Calculated properties

1. orthorhombic Cd₃SSe₄Zn₂ (space group Imm2, No. 44): PBEsol mass density 5.401 g/cm3, average nearest-neighbor distance ⟨d_NN⟩ 2.474 Å, lattice parameter a 4.126 Å, cell length b 20.76 Å, lattice parameter c 5.856 Å, Zn-site bond length averaged over the 4 nearest neighbours 2.458 Å
2. hexagonal silver gold aluminum oxide (AgAuAl₂O₄) (space group P-6m2, No. 187): r²SCAN+SOC (remark: The undoped crystal's own electrons and holes change the coefficient by 10 μV/K or more up to 10¹⁸ per cm³ at 600 K and up to 10¹⁹ at 900 K, and the second set's often at heavier doping and lower temperature too. Those values hang on the gap, and on giving electrons and holes the same relaxation time. r2SCAN usually makes a gap too narrow. HSE06 gives these bands a gap of 1.36 eV) ratio of a-axis electrical conductivity to relaxation time at 600 K without doping 0.020 ×10¹⁸ per Ω m s, ratio of a-axis electrical conductivity to relaxation time at 900 K without doping 0.26 ×10¹⁸ per Ω m s, c-axis electrical conductivity per relaxation time σ/τ of the undoped material at 600 K 0.026 ×10¹⁸ per Ω m s, c-axis electrical conductivity per relaxation time σ/τ of the undoped material at 900 K 0.37 ×10¹⁸ per Ω m s
3. tetragonal lithium magnesium orthosilicate (space group I-4, No. 82), temperature: 300: r2SCAN maximum directional lattice thermal conductivity at 300 K from the Boltzmann transport equation with r2SCAN 21.81 W/(m·K), Tr(κ_L)/3 of the isotopically pure material at 300 K (BTE, r2SCAN functional) 17.72 W/(m·K), four-phonon contribution to the total scattering rate of heat-carrying phonons at 300 K (BTE, r2SCAN) 4.7 %, mean free path above which phonons carry half of the heat at 300 K (Boltzmann transport, r²SCAN) 40.0 nm, lattice thermal conductivity κ_a at 300 K from r2SCAN BTE calculations 15.17 W/(m·K), b-axis lattice thermal conductivity at 300 K from the Boltzmann transport equation with r2SCAN 15.17 W/(m·K)
4. orthorhombic strontium peroxide (space group Immm, No. 71): TPSS theoretical band gap 2.56 eV
5. tetragonal copper manganese iodide (Cu₂MnI₄) (space group P-42m, No. 111): r²SCAN+U+rVV10 conduction-band effective mass 0.68 m_0
6. orthorhombic cesium cadmium telluride (Cs₂Cd₃Te₄) (space group Ibam, No. 72): HSE06 theoretical min. direct gap 2.49 eV [experiment: band gap 2.45 eV (single crystal, direct, undoped)]
7. orthorhombic intermetallic Hf₂Ni₃Ga₅ (space group Cmc2₁, No. 36): r2SCAN heat of formation -0.53 eV atom⁻¹
8. orthorhombic lanthanum titanium oxide (La₃Ti₄O₁₂) (space group Amm2, No. 38): r²SCAN+U V_zz(Ti) 1.47 ×10²¹ V/m², asymmetry parameter η of the Ti EFG tensor 0.76, magnitude of the Ti quadrupole coupling constant 8.77 MHz, highest-frequency Ti NQR line 1.76 MHz